{"compound": "HfS2 (hafnium disulphide)", "space_group": "No. 11", "system": "conduction electrons", "method": "r2SCAN + SOC", "Seebeck coefficient at 300 K (doping 1e+18 per cm³) [μV/K]": -434, "Seebeck coefficient at 300 K (doping 1e+19 per cm³) [μV/K]": -241, "Seebeck coefficient at 300 K (doping 1e+20 per cm³) [μV/K]": -85, "Seebeck coefficient at 300 K (doping 1e+21 per cm³) [μV/K]": -53}
{"compound": "Sr2InTaO6", "space_group": "I4/m", "system": "holes", "method": "HSE06 + SOC", "Seebeck coefficient at 300 K (doping 1e+18 per cm³) [μV/K]": 779, "Seebeck coefficient at 300 K (doping 1e+19 per cm³) [μV/K]": 581, "Seebeck coefficient at 300 K (doping 1e+20 per cm³) [μV/K]": 383, "Seebeck coefficient at 300 K (doping 1e+21 per cm³) [μV/K]": 190}
{"compound": "magnesium aluminum selenide MgAl2Se4", "space_group": "No. 82", "system": "conduction electrons", "method": "r2SCAN + SOC", "Seebeck coefficient at 300 K (doping 1e+18 per cm³) [μV/K]": -412, "Seebeck coefficient at 300 K (doping 1e+19 per cm³) [μV/K]": -223, "Seebeck coefficient at 300 K (doping 1e+20 per cm³) [μV/K]": -93, "Seebeck coefficient at 300 K (doping 1e+21 per cm³) [μV/K]": -33}
{"compound": "ZrNbO4F", "space_group": "P2221", "system": "electrons", "method": "r2SCAN + SOC", "Seebeck coefficient at 300 K (doping 1e+18 per cm³) [μV/K]": -657, "Seebeck coefficient at 300 K (doping 1e+19 per cm³) [μV/K]": -459, "Seebeck coefficient at 300 K (doping 1e+20 per cm³) [μV/K]": -262, "Seebeck coefficient at 300 K (doping 1e+21 per cm³) [μV/K]": -85}
{"compound": "As2O8SiSr", "space_group": "No. 12", "system": "conduction electrons", "method": "HSE06 + SOC", "Seebeck coefficient at 300 K (doping 1e+18 per cm³) [μV/K]": -394, "Seebeck coefficient at 300 K (doping 1e+19 per cm³) [μV/K]": -205, "Seebeck coefficient at 300 K (doping 1e+20 per cm³) [μV/K]": -64}
{"compound": "SrIn intermetallic", "space_group": "No. 43", "system": "p-type transport", "method": "r2SCAN + SOC", "remark": "The undoped crystal's own electrons and holes change the coefficient by 10 μV/K or more up to 10²⁰ per cm³ at 300 K, up to 10²¹ at 600 K and up to 10²¹ at 900 K, and the second set's often at heavier doping and lower temperature too. Those values, of which some even have their sign reversed, hang on the overlap, and on giving electrons and holes the same relaxation time. r2SCAN can close a real gap. HSE06 gives these bands no gap", "Seebeck coefficient at 300 K (doping 1e+18 per cm³) [μV/K]": -39, "Seebeck coefficient at 300 K (doping 1e+19 per cm³) [μV/K]": -38, "Seebeck coefficient at 300 K (doping 1e+20 per cm³) [μV/K]": -29, "Seebeck coefficient at 300 K (doping 1e+21 per cm³) [μV/K]": 49}
{"compound": "monoclinic Pt3Si", "system": "p-type transport", "method": "r2SCAN + SOC", "remark": "The undoped crystal's own electrons and holes change the coefficient by 10 μV/K or more up to 10²¹ per cm³ at 300 K, up to 10²¹ at 600 K and up to 10²¹ at 900 K, and the second set's often at heavier doping and lower temperature too. Those values hang on the overlap, and on giving electrons and holes the same relaxation time", "Seebeck coefficient at 300 K (doping 1e+18 per cm³) [μV/K]": 7, "Seebeck coefficient at 300 K (doping 1e+19 per cm³) [μV/K]": 8, "Seebeck coefficient at 300 K (doping 1e+20 per cm³) [μV/K]": 11, "Seebeck coefficient at 300 K (doping 1e+21 per cm³) [μV/K]": 30}
{"compound": "V2O5 (vanadia)", "space_group": "No. 14", "system": "p-type transport", "method": "HSE06 + SOC", "remark": "The holes are so heavy that they may hop rather than move in bands, which the calculation assumes", "Seebeck coefficient at 300 K (doping 1e+18 per cm³) [μV/K]": 774, "Seebeck coefficient at 300 K (doping 1e+19 per cm³) [μV/K]": 576, "Seebeck coefficient at 300 K (doping 1e+20 per cm³) [μV/K]": 378, "Seebeck coefficient at 300 K (doping 1e+21 per cm³) [μV/K]": 187}
{"compound": "copper magnesium gallium selenide CuMg2GaSe4", "space_group": "No. 121", "system": "conduction electrons", "method": "r2SCAN + SOC", "Seebeck coefficient at 300 K (doping 1e+18 per cm³) [μV/K]": -269, "Seebeck coefficient at 300 K (doping 1e+19 per cm³) [μV/K]": -104, "Seebeck coefficient at 300 K (doping 1e+20 per cm³) [μV/K]": -31}
{"compound": "AgGaTe2 (silver gallium telluride)", "space_group": "No. 115", "system": "conduction electrons", "method": "HSE06 + SOC", "Seebeck coefficient at 300 K (doping 1e+18 per cm³) [μV/K]": -174, "Seebeck coefficient at 300 K (doping 1e+19 per cm³) [μV/K]": -96, "Seebeck coefficient at 300 K (doping 1e+20 per cm³) [μV/K]": -51}
{"compound": "Ba2HoSbO6", "space_group": "Fm-3m", "system": "electrons", "method": "DFT-HSE06", "Seebeck coefficient at 300 K (doping 1e+18 per cm³) [μV/K]": -367, "Seebeck coefficient at 300 K (doping 1e+19 per cm³) [μV/K]": -180, "Seebeck coefficient at 300 K (doping 1e+20 per cm³) [μV/K]": -53}
{"compound": "ordered Hg0.5Zn0.5Te", "space_group": "No. 31", "system": "conduction electrons", "method": "HSE06 + SOC", "Seebeck coefficient at 300 K (doping 1e+18 per cm³) [μV/K]": -157, "Seebeck coefficient at 300 K (doping 1e+19 per cm³) [μV/K]": -49}
{"compound": "CsMgAsO4·6H2O", "space_group": "No. 216", "system": "conduction electrons", "method": "r2SCAN + SOC", "Seebeck coefficient at 300 K (doping 1e+18 per cm³) [μV/K]": -408, "Seebeck coefficient at 300 K (doping 1e+19 per cm³) [μV/K]": -217, "Seebeck coefficient at 300 K (doping 1e+20 per cm³) [μV/K]": -70}
{"compound": "Ag2GaBS4", "space_group": "I-4", "system": "holes", "method": "r2SCAN + SOC", "Seebeck coefficient at 300 K (doping 1e+18 per cm³) [μV/K]": 612, "Seebeck coefficient at 300 K (doping 1e+19 per cm³) [μV/K]": 415, "Seebeck coefficient at 300 K (doping 1e+20 per cm³) [μV/K]": 230, "Seebeck coefficient at 300 K (doping 1e+21 per cm³) [μV/K]": 103}
{"compound": "calcium bismuth oxide CaBi2O4", "space_group": "No. 15", "system": "p-type transport", "method": "r2SCAN + SOC", "remark": "The holes are so heavy that they may hop rather than move in bands, which the calculation assumes", "Seebeck coefficient at 300 K (doping 1e+18 per cm³) [μV/K]": 684, "Seebeck coefficient at 300 K (doping 1e+19 per cm³) [μV/K]": 486, "Seebeck coefficient at 300 K (doping 1e+20 per cm³) [μV/K]": 290, "Seebeck coefficient at 300 K (doping 1e+21 per cm³) [μV/K]": 104}
{"compound": "Wadsley–Roth Nb12O33W", "system": "p-type transport", "method": "HSE06 + SOC", "remark": "The holes are so heavy that they may hop rather than move in bands, which the calculation assumes", "Seebeck coefficient at 300 K (doping 1e+18 per cm³) [μV/K]": 695, "Seebeck coefficient at 300 K (doping 1e+19 per cm³) [μV/K]": 497, "Seebeck coefficient at 300 K (doping 1e+20 per cm³) [μV/K]": 299, "Seebeck coefficient at 300 K (doping 1e+21 per cm³) [μV/K]": 112}
{"compound": "cubic stannic oxide", "space_group": "No. 205", "system": "conduction electrons", "method": "r2SCAN + SOC", "Seebeck coefficient at 300 K (doping 1e+18 per cm³) [μV/K]": -274, "Seebeck coefficient at 300 K (doping 1e+19 per cm³) [μV/K]": -107, "Seebeck coefficient at 300 K (doping 1e+20 per cm³) [μV/K]": -28}
{"compound": "As2BaHfO8", "space_group": "No. 12", "system": "p-type transport", "method": "HSE06 + SOC", "Seebeck coefficient at 300 K (doping 1e+18 per cm³) [μV/K]": 726, "Seebeck coefficient at 300 K (doping 1e+19 per cm³) [μV/K]": 528, "Seebeck coefficient at 300 K (doping 1e+20 per cm³) [μV/K]": 330, "Seebeck coefficient at 300 K (doping 1e+21 per cm³) [μV/K]": 139}
{"compound": "BaAuSeF", "space_group": "Cmme", "system": "holes", "method": "r2SCAN + SOC", "Seebeck coefficient at 300 K (doping 1e+18 per cm³) [μV/K]": 468, "Seebeck coefficient at 300 K (doping 1e+19 per cm³) [μV/K]": 271, "Seebeck coefficient at 300 K (doping 1e+20 per cm³) [μV/K]": 85, "Seebeck coefficient at 300 K (doping 1e+21 per cm³) [μV/K]": 43}
{"compound": "BaI4O12Pd", "space_group": "No. 1", "system": "conduction electrons", "method": "HSE06 + SOC", "Seebeck coefficient at 300 K (doping 1e+18 per cm³) [μV/K]": -663, "Seebeck coefficient at 300 K (doping 1e+19 per cm³) [μV/K]": -465, "Seebeck coefficient at 300 K (doping 1e+20 per cm³) [μV/K]": -272, "Seebeck coefficient at 300 K (doping 1e+21 per cm³) [μV/K]": -108}
{"compound": "barium lutetium oxide Ba2Lu2O5", "space_group": "No. 123", "system": "conduction electrons", "method": "HSE06 + SOC", "Seebeck coefficient at 300 K (doping 1e+18 per cm³) [μV/K]": -447, "Seebeck coefficient at 300 K (doping 1e+19 per cm³) [μV/K]": -254, "Seebeck coefficient at 300 K (doping 1e+20 per cm³) [μV/K]": -93, "Seebeck coefficient at 300 K (doping 1e+21 per cm³) [μV/K]": -24}
{"compound": "CoSb2-type iridium pernitride", "system": "conduction electrons", "method": "HSE06 + SOC", "Seebeck coefficient at 300 K (doping 1e+18 per cm³) [μV/K]": -656, "Seebeck coefficient at 300 K (doping 1e+19 per cm³) [μV/K]": -458, "Seebeck coefficient at 300 K (doping 1e+20 per cm³) [μV/K]": -263, "Seebeck coefficient at 300 K (doping 1e+21 per cm³) [μV/K]": -96}
{"compound": "platinum titanium sulfide PtTi3S8", "space_group": "No. 166", "system": "conduction electrons", "method": "r2SCAN + SOC", "remark": "The undoped crystal's own electrons and holes change the coefficient by 10 μV/K or more up to 10¹⁸ per cm³ at 300 K, up to 10¹⁹ at 600 K and up to 10²⁰ at 900 K, and the second set's often at heavier doping and lower temperature too. Those values, of which some even have their sign reversed, hang on the gap, and on giving electrons and holes the same relaxation time. r2SCAN usually makes a gap too narrow. HSE06 gives these bands a gap of 0.74 eV", "Seebeck coefficient at 300 K (doping 1e+18 per cm³) [μV/K]": -466, "Seebeck coefficient at 300 K (doping 1e+19 per cm³) [μV/K]": -291, "Seebeck coefficient at 300 K (doping 1e+20 per cm³) [μV/K]": -142, "Seebeck coefficient at 300 K (doping 1e+21 per cm³) [μV/K]": -91}
{"compound": "HgCdS2", "space_group": "R3m", "system": "holes", "method": "r2SCAN + SOC", "remark": "The undoped crystal's own electrons and holes change the coefficient by 10 μV/K or more up to 10¹⁸ per cm³ at 600 K and up to 10¹⁹ at 900 K, and the second set's often at heavier doping and lower temperature too. Those values, of which some even have their sign reversed, hang on the gap, and on giving electrons and holes the same relaxation time. r2SCAN usually makes a gap too narrow. HSE06 gives these bands a gap of 1.11 eV", "Seebeck coefficient at 300 K (doping 1e+18 per cm³) [μV/K]": 556, "Seebeck coefficient at 300 K (doping 1e+19 per cm³) [μV/K]": 361, "Seebeck coefficient at 300 K (doping 1e+20 per cm³) [μV/K]": 185, "Seebeck coefficient at 300 K (doping 1e+21 per cm³) [μV/K]": 60}